Computed values

compound; space group; theory; result
Fe5Ni; P-3m1; DFT-r2SCAN; "volume of the conventional unit cell 69.42 Å³; number of formula units Z 1; volume per atom 11.57 Å³"
tetragonal In2PdSc; #139; DFT-r2SCAN; "volume of the conventional unit cell 323.2 Å³; number of formula units Z 4"
tetragonal HfNbRu4Ti2; #123; rev-vdW-DF2; volume of the conventional unit cell (Z = 1) 122.5 Å³
BaAsF; P21/m; r²SCAN+rVV10; "volume of the conventional unit cell (12 atoms) 311.3 Å³; volume per atom 25.94 Å³"
chalcanthite (CuSO4·5H2O); -; SCAN; "volume of the conventional unit cell (Z = 2) 352.4 Å³; volume per atom 8.390 Å³"
orthorhombic Ge2O6Sn; #21; DFT-r2SCAN; "volume of the conventional unit cell 330.4 Å³; number of atoms in the cell 18"
cubic Na2S; -; PET-OMAD-S (machine-learned potential); volume of the conventional unit cell (Z = 4) 275.5 Å³
tetragonal AuLa2Ni3Sb4; #115; DFT-r2SCAN; "volume of the conventional unit cell 213.3 Å³; number of formula units Z 1"
Zr2TaNb6Pb; P4/mmm; DFT-r2SCAN; "volume of the conventional unit cell 389.2 Å³; number of formula units Z 2"
orthorhombic HLiPd; #47; DFT-r2SCAN; volume of the conventional unit cell (6 atoms) 59.16 Å³
monoclinic Nb2S3; #12; DFT-r2SCAN; volume of the conventional unit cell (Z = 4) 361.0 Å³
cubic C4Hf3Ta; #221; r²SCAN+SOC; "volume of the conventional unit cell 96.42 Å³; number of atoms in the cell 8; volume per atom 12.05 Å³"